Computed values

Compound; Space group; Theory; Remark; Result
CaPdCuGa2; I-4m2; r2SCAN; -; "cell volume V 184.0 Å³; number of atoms in the cell 10; volume per atom 18.40 Å³"
SrAg4As2; R-3m; SevenNet-l3i5 (machine-learned potential); -; "cell volume V (hexagonal axes) 452.7 Å³; number of atoms in the cell 21"
FeCoPdNi; Pmmm; EAM (force field); -; "cell volume V 49.25 Å³; number of formula units Z 1"
W2NiB2; Immm; PBEsol; -; "cell volume V 101.6 Å³; number of formula units Z 2; volume per atom 10.16 Å³"
SrV2F6; Fddd; r2SCAN; -; cell volume V (72 atoms) 1061 Å³
Ni; Fm-3m; r2SCAN; -; "cell volume V (4 atoms) 42.03 Å³; volume per atom 10.51 Å³"
Ca3ZrCAs2; P-6m2; PBEsol; -; "cell volume V 166.2 Å³; number of formula units Z 1; volume per atom 23.75 Å³"
Y5SbTe4; I4/mmm; r2SCAN+rVV10; -; cell volume V (20 atoms) 583.2 Å³
MgIn2Y3Zn3; Amm2; PET-OMAD-S (machine-learned potential); -; "cell volume V (Z = 2) 387.6 Å³; volume per atom 21.53 Å³"
Sc2GeTe4; Fd-3m; HSE06; -; cell volume V (56 atoms) 1814 Å³
ErNiSn; Pnma; r2SCAN; -; "cell volume V (Z = 4) 235.9 Å³; volume per atom 19.66 Å³"
hexagonal Ni2Si; -; PBEsol; -; "cell volume V 63.72 Å³; number of formula units Z 2"
Pd6Si2Ge; P-62c; PBEsol; -; "cell volume V 254.7 Å³; number of atoms in the cell 18"
NiBe3O; P-4m2; r2SCAN; -; "cell volume V (Z = 2) 80.90 Å³; volume per atom 8.090 Å³"
Ni5PtN2; Cmmm; r2SCAN; -; "cell volume V 162.9 Å³; number of formula units Z 2"
NaHg2GaS4; P1; PBEsol; -; "cell volume V (16 atoms) 387.9 Å³; volume per atom 24.24 Å³"
In7P2As3Sb2; R3m; HISS; -; "cell volume V (hexagonal axes, Z = 3) 1210 Å³; volume per atom 28.81 Å³"
K3BAs2; C2/c; HSE06; -; "cell volume V 757.6 Å³; number of atoms in the cell 24"
tetragonal SrMoO4; -; BEEF-vdW; -; "cell volume V (Z = 4) 371.3 Å³; volume per atom 15.47 Å³"
Li9Cr3N8; Pmm2; r2SCAN; -; "cell volume V 195.0 Å³; number of formula units Z 1"
TiTaWRu; P4mm; PBEsol; -; "cell volume V (Z = 1) 61.77 Å³; volume per atom 15.44 Å³"
K2Hg5; P4/mbm; r2SCAN; -; cell volume V (14 atoms) 490.1 Å³
Cd5S4Se; I-4m2; PET-MAD-S 1.6 (machine-learned potential); -; "cell volume V 520.4 Å³; number of formula units Z 2"
KBiRu2O6; Imm2; PBEsol; doubtful; "cell volume V 237.9 Å³; number of atoms in the cell 20"